First-principles data

1. rhombohedral C2 Ca1 O6 Zn1 (No. 148): rSCAN (remark: doubtful: it includes the strain energy of another functional's geometry) CaCO3–ZnCO3 mixing energy (R-3c endmembers as reference) 0.503 meV per atom